crystal, symmetry, case, method, remark, result
LiCrCl4, Imma, -, r2SCAN+U, -, root mean square displacement (RMSD) of Cl along the crystallographic a axis at 298 K 0.115 angstrom; r.m.s. amplitude of vibration of chlorine parallel to the b axis at 298 K 0.131 angstrom; r.m.s. amplitude of thermal vibration of Cl along the c-axis at T = 298 K 0.130 angstrom
Ba2SrAg3, #123, -, DFT-r2SCAN, -, K0 27 GPa
Sc3GaAl3, #44, -, DFT-r2SCAN, -, theoretical electronic band gap 0.0 eV
ThV2O6, #12, -, r2SCAN+U, -, mean atoms-in-molecules (AIM) basin volume for Th 18.1 Å3; mean atoms-in-molecules (AIM) basin volume for V 6.8 Å3; mean atoms-in-molecules (AIM) basin volume for O 13.1 Å3
Ba2AlSbO6, #225, negative charge carriers (e⁻), r2SCAN + SOC, -, thermopower S with 1e+18 carriers/cm³ at room temperature -330 μV/K; thermopower S with 1e+19 carriers/cm³ at room temperature -149 μV/K; thermopower S with 1e+20 carriers/cm³ at room temperature -41 μV/K
Zr3Rh2Pd, #123, -, DFT-r2SCAN, -, unscreened Drude plasma frequency ħω_p 5.62 eV; minimum unscreened ħω_p over polarizations 4.36 eV; energy of the lowest plasmon mode 11.42 eV; −Re(ε)/Im(ε) at a wavelength of 633 nm 0.67; solar absorptivity of the opaque material 37 %; visible light transmission (VLT) through a 10 nm film 47 %
Sr2NbMoO6, #12, -, DFT-HSE06, -, theoretical electronic band gap 1.4 eV
film of LiTl(100) (Pm-3m) on Rb2Se3(010) (Cmc2_1), -, -, r2SCAN+rVV10, this method failed a lab check: work of separation, work of separation 1.06 J/m2